compound  symmetry  experiment  method  bulk modulus [GPa]
Cu2SnSSe2  Cmc2_1  -  PET-MAD-S 1.6 (machine-learned potential)  64
NbNiRuIr  Pmmm  -  DFT (r2SCAN)  284
BeZnS2  P3m1  -  DFT (PBEsol)  86
CdInAsS  R3m  -  r2SCAN+rVV10  61
Sc5Hf3N8  R-3m  -  DFT (r2SCAN)  237
HfTi2O  C2/c  -  DFT (r2SCAN)  160
B2 CuZn  -  bulk modulus 116.2 GPa (298 K, adiabatic)  rVV10  114
Sr4GaAl  P4/mmm  -  DFT (r2SCAN)  21